Sn₅CaTe₆ [C2/m]
functional: DFT-r2SCAN
remark: without LO-TO splitting
ω_max(Γ): 165 cm^-1

CeCr(BO3)2 [R-3]
functional: r2SCAN+U
remark: without LO-TO splitting
ω_max(Γ): 1250 cm^-1

NbGd₃O₇ [Pnma]
functional: DFT-r2SCAN
remark: without LO-TO splitting
ω_max(Γ): 877 cm^-1

D019 GaFe₃, -1.6% equibiaxial strain in (101̄0)
functional: PET-OMat-S (machine-learned potential)
remark: without LO-TO splitting
ω_max(Γ): 298 cm^-1